Task: estimate the r²SCAN+rVV10 result for BaYbAsBr (space group R3m).
Answer: cell volume (hexagonal axes, 12 atoms) 377.4 Å³